{"compound": "Sr5Rh14B10 (strontium rhodium boride)", "space_group": "Fmmm", "method": "DFT (r2SCAN)", "energy above hull [meV/atom]": 0.0, "cohesive energy [eV/atom]": 5.70, "states at Fermi level [per eV per atom]": 0.18, "unenhanced Sommerfeld coefficient [mJ/(mol K²)]": 12.2, "density [g/cm³]": 8.27}
{"compound": "Ir3PdSi4 (iridium palladium silicide)", "space_group": "Pm", "method": "DFT (r2SCAN)", "energy above hull [meV/atom]": 0.0, "cohesive energy [eV/atom]": 6.24, "states at Fermi level [per eV per atom]": 0.19, "unenhanced Sommerfeld coefficient [mJ/(mol K²)]": 3.68, "density [g/cm³]": 11.49, "formation energy with spin-orbit coupling [eV/atom]": -0.698}